Ni₅Sc₄Sr (P4/mmm)
functional: MACE-MPA-0 (machine-learned potential)
unit cell volume (10 atoms): 173.9 Å³

Co₃HgZn₂Zr₃ (Amm2)
functional: r2SCAN
remark: doubtful
volume of the unit cell (36 atoms): 581.4 Å³
volume per atom: 16.15 Å³